DFT results

Crystal & Space group & Case & Method & Remark & ΔE_sub [eV] \\
\hline
CaZn & P63/mmc & Li substituting for Zn (site 2 of 2), 1 in 16 & r²SCAN & - & 0.73 \\
SnMoS2Se2 & P1 & Cl substituting for S (site 1 of 4), 1 in 12 & HSE & doubtful: it includes the strain energy of another functional's geometry & -1.10 \\
NbB2 & P-3m1 & Se substituting for B, 1 in 36 & AM05 & doubtful: it includes the strain energy of another functional's geometry & 7.70 \\
NiAs-type TiSe & - & Hf(Ti) defect, 1 in 18 & r²SCAN+rVV10 & - & 0.18 \\
ε-InSe & P-6m2, #187 & P(Se) defect (site 1 of 2), 1 in 16 & r²SCAN+D3(BJ) & doubtful & 1.80 \\
ZrHf2S4Se2 & P1, #1 & Ti(Zr) defect, 1 in 4 & r²SCAN+D3(BJ) & - & 1.01 \\
TiAlScO5 & Cmc21, #36 & N(O) defect (site 4 of 5), 1 in 30 & GGA-PBEsol & - & 5.44 \\
hexagonal GaYO3 & P63cm, #185 & C(Ga) defect, 1 in 6 & SCAN+rVV10 & doubtful: it includes the strain energy of another functional's geometry & 5.85 \\